DFT-r2SCAN gives Sr2Zn3Ga4Si [P-4m2] (-1.6% biaxial strain in the (001) plane) a mean biaxial stress (tension positive) of -1.329 GPa. DFT-PBEsol predicts that Au3Cu [Pm-3m] (+1% biaxial strain in the (111) plane) has a mean biaxial stress (tension positive) of 1.480 GPa. DFT-PBEsol predicts that SnBa6O8 [Fm-3m] (ε_biax = +3% in the (001) plane) has a mean biaxial stress (tension positive) of 3.895 GPa.